Calculated properties

r2SCAN run on monoclinic Cu16S5Se3 (space group Pm, No. 6) finished: unit-cell volume = 404.2 Å³, number of formula units Z = 1
PET-OMAD-S (machine-learned potential) run on hexagonal AlHfN3Ru3 (space group P-6m2, No. 187) finished: unit cell volume = 184.7 Å³, number of formula units Z = 2
SevenNet-0 (machine-learned potential) run on rhombohedral ordered Mg0.5Zn0.5Te (space group R3m, No. 160) finished: unit cell volume (hexagonal axes, 12 atoms) = 383.0 Å³, volume per atom = 31.92 Å³
r2SCAN run on orthorhombic Ba2O3Pt (space group Immm, No. 71) finished: conventional cell volume = 211.7 Å³, number of atoms in the cell = 12
HISS run on rhombohedral Ba2GeMg3 (space group R-3m, No. 166) finished: cell volume (hexagonal axes) = 542.9 Å³, number of atoms in the cell = 18
rigid-ion Morse (force field) run on orthorhombic GeO5Sc2 (space group Cmc21, No. 36) finished: unit-cell volume (32 atoms) = 386.9 Å³
r2SCAN run on ilmenite-type MgGeO3 (space group R-3) finished: cell volume V (hexagonal axes, Z = 6) = 291.9 Å³
r2SCAN run on chalcopyrite CdSiAs2 (space group I-42d) finished: volume of the unit cell = 383.0 Å³, number of atoms in the cell = 16
r²SCAN+D3(BJ) run on monoclinic AlGaIn4Se6 (space group Cm, No. 8) finished: unit-cell volume (Z = 2) = 669.7 Å³, volume per atom = 27.90 Å³
r2SCAN run on tetragonal strontium zirconate finished: unit cell volume (Z = 4) = 278.4 Å³, volume per atom = 13.92 Å³
optPBE-vdW run on CoMoN2 (space group P63/mmc) finished: unit cell volume (Z = 2) = 77.95 Å³
r2SCAN run on hafnium tin carbide MAX phase (space group P63/mmc, No. 194) finished: unit-cell volume (8 atoms) = 138.6 Å³
r2SCAN run on hexagonal Ga3Ir2NiZr3 (space group P-62m, No. 189) finished: unit cell volume = 149.3 Å³, number of atoms in the cell = 9, volume per atom = 16.59 Å³
r2SCAN run on Ba2NiOsO6 (space group Fm-3m) finished: cell volume V = 518.8 Å³, number of atoms in the cell = 40
PBEsol run on orthorhombic Co5Ti (space group Cmmm, No. 65) finished: volume of the conventional unit cell = 131.1 Å³, number of atoms in the cell = 12
PBEsol run on Ta6GeSb (space group Pm-3) finished: volume of the conventional unit cell = 139.1 Å³, number of formula units Z = 1